{"compound": "Zn2HgMg2O5", "space_group": "No. 160", "method": "HSEsol+SOC", "cell volume per atom [Å^3/atom]": 12.5}